We ran r2SCAN+rVV10 with dielectric-dependent hybrid r2SCAN band edges on a film of InGaSb₂(100) [zincblende (110)] on CuInTe₂(110) (remark: not checked against measurements) and found that its valence band step from CuInTe₂ to InGaSb₂ is 0.38 eV and its conduction band step from CuInTe₂ to InGaSb₂ is -0.35 eV.

When Pd (R-3m, rhombohedral) is calculated with r2SCAN, the elastic stiffness C11 is 281 GPa, the elastic stiffness C12 is 146 GPa, the elastic stiffness C13 is 129 GPa, the elastic stiffness C33 is 282 GPa, the elastic stiffness C44 is 38.1 GPa and the elastic stiffness C14 is 4.0 GPa.

We ran r2SCAN on 193Ir Mössbauer spectroscopy of Sr₂Ir₁₂Si₇ (P-6, hexagonal) and found that its site-averaged isomer shift δ_IS (rel. to Ir metal) is -0.47 mm/s.

When Ag₂PdSn (F-43m, cubic) is calculated with r2SCAN, the colour parameter L* is 66, the a* value is 37, the CIE b* is -11 and the chroma C* is 39.

We ran r2SCAN on Mg3Ir2Cu (Cmmm) and found that its intraband plasma frequency is 5.24 eV, its root mean square (RMS) electron velocity on the Fermi surface is 8.29 ×10⁵ m/s, its ρλ is 15.8 ×10⁻¹⁶ Ω m², its minimum plasma energy ħω_p is 4.19 eV, its maximum plasma frequency is 5.73 eV and its ρ × λ (best axis) is 13.2 ×10⁻¹⁶ Ω m².

We ran r2SCAN+rVV10 on InSe₂ (C2/m, monoclinic) and found that its K_0 is 34 GPa.

When 237Np Mössbauer spectroscopy of Na₃NpV₂Se₆ (C2/m, monoclinic) is calculated with r2SCAN, the Np isomer shift relative to NpAl₂ is 2 mm/s.

We ran r2SCAN on YTa3O9 (P21/m) and found that its energy above hull (E_hull) is 1 meV atom⁻¹, its cohesive energy is 7.43 eV/atom, its density ρ is 8.01 g/cm³ and its E_form (SOC) is -3.308 eV/atom.

We ran r2SCAN on Sr₃Cu₂Ga₂ (Pbcm, orthorhombic) and found that its EFG V_zz (Cu) is 6.93 ×10²¹ V/m², its EFG asymmetry (Cu) is 0.14, its Cu quadrupolar coupling constant C_Q (absolute value) is 36.9 MHz and its Cu NQR frequency ν_NQR (highest line) is 18.5 MHz.

When Y₂In (P6₃/mmc, hexagonal) (+2.4% [1-100] uniaxial strain, lateral dimensions fixed) is calculated with PET-OMat-S (machine-learned potential), the lowest optical-branch frequency at the BZ center (negative for an imaginary mode) is 60.81 1/cm.

When Mg₃TiO₅ (C2, monoclinic) is calculated with r2SCAN, the E_form is -3.08 eV/atom.

We ran r2SCAN on Ag₅Au₆Ga (Immm, orthorhombic) and found that its real part of the dielectric constant at a wavelength of 633 nm is -15 and its ε_2 at 633 nm is 5.2.

We ran r2SCAN+SOC on AgZnGaTe3 (Cm) and found that its SOC-corrected r2SCAN band gap is 0.42 eV.

When Y₂FeGa₈ (P4/mmm, tetragonal) is calculated with r2SCAN+SOC, the MAE per unit volume is -0.21 MJ/m³ and the anisotropy energy E_ani is -0.26 meV per magnetic atom.

We ran r2SCAN on Ag₃Co(CN)₆ (P-31m, trigonal) and found that its electron DOS mass m_de is 5.2 m₀, its effective density of states in the conduction band at 300 K is 3e+20 per cm³, its energy separation between the two lowest conduction bands is 0.00 eV, its effective hole mass is 2.3 m₀, its density of states effective mass of holes is 3.9 m₀ and its effective density of states at the valence band edge at 300 K is 1.9e+20 per cm³.

When HfTiFe₄ (P-3m1, trigonal) is calculated with r2SCAN, the size of the spin moment per hafnium atom with spin-orbit interaction included is 0.54 μ_B, the size of the spin moment per titanium atom with spin-orbit interaction included is 1.09 μ_B, the size of the spin moment per iron atom with spin-orbit interaction included is 2.51 μ_B and the net μ_spin (SOC) is 7.11 μB per formula unit.